Co2Ni2Rh [#12] by DFT-r2SCAN → volume-normalized absorption cross section of a small nanosphere in water (400–700 nm) 11 μm²/μm³, volume-normalized absorption cross section of a small nanosphere in water (700–1350 nm) 3.2 μm²/μm³
Ba2CuGa4Pd3 [#115] by DFT-r2SCAN → reflectance at 450 nm 55 %, reflectance at 550 nm 71 %, reflectance at 633 nm 67 %, reflectance at 650 nm 67 %
SrY8 [#69] by DFT-r2SCAN → volume 35 Å³ per atom
Sc11Ga4Al9 [Cmmm] by DFT-r2SCAN → E_f -0.5 eV per atom
Ba2C2Ni [#164] by DFT-HSE06 → calculated band-gap energy 0.0 eV
Al5RuU [#123] by DFT-r2SCAN (remark: not the ground state; doubtful) → volume 18 Å³ per atom
YAlSi [I41md] by DFT-r2SCAN → reflectance at 450 nm 43 %, reflectance at 550 nm 54 %, reflectance at 633 nm 56 %, reflectance at 650 nm 56 %
ordered YMg0.5Zn1.5Au2 [#115] by DFT-r2SCAN → DOS at EF with SOC 0.43 per eV per atom
O3TiV [#148], start: r²SCAN by spin-polarised G0W0@r2SCAN (with PBEsol+U's spin-orbit coupling added) → Eg (r²SCAN+G₀W₀+SOC) 0.89 eV, CBM spin splitting (G0W0+SOC, r²SCAN starting point) 0.00 eV, position of the lowest empty d state relative to the CBM from r²SCAN-based G₀W₀ with spin-orbit coupling 0.00 eV
K2S3Si [#12] by r2SCAN+rVV10 → main component Vzz of the EFG tensor at Si -3.59 ×10²¹ V/m², asymmetry parameter η of the Si EFG tensor 0.72
m-HfO2, tin on the hafnium site adjacent to lanthanum on the hafnium site (Sn_Hf–La_Hf) by DFT-HSE06 (remark: the host may rearrange around La_Hf(+2)) → binding energy (energy released on pairing) for La_Hf (q = +2) + Sn_Hf (q = 0) -> (La_Hf-Sn_Hf) (q = +2) 0.42 eV
InSSeY [#160] by MACE-MPA-0 (machine-learned potential) → modulus of rigidity (Hill average) 9.62 GPa, modulus of elasticity (Hill average) 25.09 GPa, elastic stiffness constant C11 66.01 GPa, elastic stiffness constant C12 19.22 GPa, elastic stiffness constant C13 9.89 GPa, elastic stiffness constant C33 19.42 GPa
NiY2Zn [#123] by LDA (VWN)+SOC → DOS within ~0.2 eV of EF 0.633 states/eV per atom
Ca4Mg5Sc [#123] by DFT-r2SCAN → intraband plasma frequency 4.52 eV, root-mean-square Fermi velocity 5.53 ×10⁵ m/s, ρ0λ product 14.2 ×10⁻¹⁶ Ω m², lowest plasma frequency ωp 4.17 eV, Drude plasma energy (maximum over directions) 4.68 eV, ρλ product along the best axis 13.5 ×10⁻¹⁶ Ω m²
Co2Sn3Te3 [#148], temperature: 300 by DFT-r2SCAN → max. principal κL (300 K, BTE, r2SCAN) 5.31 W m⁻¹ K⁻¹, κL (avg., isotopically pure, 300 K, r2SCAN-BTE) 5.19 W m⁻¹ K⁻¹, four-phonon contribution to the total scattering rate of heat-carrying phonons at 300 K (BTE, r2SCAN) 5.0 %, Λ at κ_cum/κL = 0.5 (r2SCAN phonon BTE, 300 K) 89.9 nm, κL along a at 300 K (BTE, r2SCAN) 4.93 W m⁻¹ K⁻¹, lattice thermal conductivity along the b axis at 300 K (BTE, r2SCAN) 4.93 W m⁻¹ K⁻¹ [measured: CoSn1.5Te1.5 (alloy, ternary skutterudite, rhombohedral, R-3): thermal conductivity = 0.6 W/(m K) (300 K)]
CuFeO3 [#12] by r2SCAN+U with the gap of HSE06, with independent particles → 365 nm k value of the film 1.82, refractive index n of the film at 365 nm 1.75